compound & space group & theory & remark & result \\
\hline
3R-AlCuO$_{2}$ & - & LDA & - & unit-cell volume (hexagonal axes) 115.3 Å³; number of formula units Z 3 \\
SiC$_{2}$N$_{4}$ & Pn-3m & vdW-DF3-opt2 & - & volume of the conventional unit cell (Z = 2) 298.4 Å³; volume per atom 21.31 Å³ \\
AlCrLa$_{2}$O$_{6}$ & P4/mmm & r²SCAN+rVV10 & not the ground state & unit-cell volume 111.6 Å³; number of atoms in the cell 10 \\
Sc$_{2}$RaO$_{4}$ & Pnma & r2SCAN & - & cell volume (28 atoms) 389.5 Å³ \\
ScNiO$_{3}$ & P2$_{1}$/c & r2SCAN & - & conventional cell volume (Z = 4) 190.4 Å³ \\
LiRbS & F-43m & LDA & - & unit-cell volume 330.3 Å³; number of formula units Z 4 \\
CdTlRbSe$_{2}$ & C2/m & r²SCAN+rVV10 & - & unit cell volume 649.4 Å³; number of formula units Z 4 \\
Al$_{3}$Ni$_{2}$Ru$_{4}$Ti$_{2}$Si & I4mm & PET-OMat-S (machine-learned potential) & - & volume of the unit cell 321.2 Å³; number of formula units Z 2 \\
RuPt8 & I4/mmm & PET-OMAD-S (machine-learned potential) & - & unit cell volume 266.4 Å³; number of atoms in the cell 18 \\
IrHo & Pm-3m & r2SCAN & - & volume of the conventional unit cell (Z = 1) 38.84 Å³ \\
Al$_{2}$La$_{2}$ZnMg & Immm & r²SCAN+SOC & - & cell volume 300.0 Å³; number of formula units Z 2; volume per atom 25.00 Å³ \\
Zn$_{4}$Sc$_{3}$Si$_{2}$ & P-62m & r2SCAN & - & unit cell volume 147.7 Å³; number of formula units Z 1 \\